[r²SCAN] Ba5(BO3)3(CN) [C2221]: energy above hull = 20 meV/atom, cohesive energy = 6.22 eV/atom, density = 4.77 g/cm³
[r²SCAN] F1 K5 La4 O16 Si4 [I-4]: energy above hull = 0.0 meV/atom, cohesive energy = 6.02 eV/atom, density = 4.36 g/cm³
[r2SCAN+rVV10] Fr2 Ni1 Po2 [Immm]: energy above hull = 139 meV/atom, density = 7.62 g/cm³, formation energy with spin-orbit coupling = -0.520 eV/atom
[r²SCAN] Cs2 F6 Li1 Tl1 [Fm-3m]: energy above hull = 19 meV/atom, cohesive energy = 3.71 eV/atom, density = 5.83 g/cm³, formation energy with spin-orbit coupling = -2.666 eV/atom